Within r²SCAN, Sr₁₃Al₆Ge₈O [C2/m] is found to have an energy above hull of 0.0 meV/atom, a cohesive energy of 3.61 eV/atom, a states at Fermi level of 0.23 per eV per atom, an unenhanced Sommerfeld coefficient of 14.8 mJ/(mol K²) and a density of 3.94 g/cm³.